DFT results

Formula & Symmetry & Theory & Unit cell volume [Å³] & Number of atoms in the cell \\
\hline
Ga$_{3}$P$_{2}$As & P3m1 & SevenNet-l3i5 (machine-learned potential) & 130.2 & 6 \\